First-principles data

r2SCAN+rVV10 predicts that C32H24N2O2 [C2, no. 5] has an energy of formation of -0.04 eV/atom.
r2SCAN gives Hg2KCs3H8 [P-3m1, no. 164] an energy of formation of -0.19 eV/atom.
r2SCAN predicts that In5Y3O12 [Ia-3d, no. 230] has an energy of formation of -2.50 eV/atom.
r2SCAN gives TiTaB4 [I-4m2] an energy of formation of -0.92 eV/atom.
PBEsol predicts that Fe2PtPdGe2 [P4mm] has an energy of formation of -0.26 eV/atom.
r2SCAN predicts that RhRuNi [Imm2, no. 44] has an energy of formation of 0.06 eV/atom.
r2SCAN gives Sn2Ag2Y [P4/nmm, no. 129] an energy of formation of -0.29 eV/atom.
rVV10 predicts that WVS2Te2 [P3m1, no. 156] has an energy of formation of -0.48 eV/atom.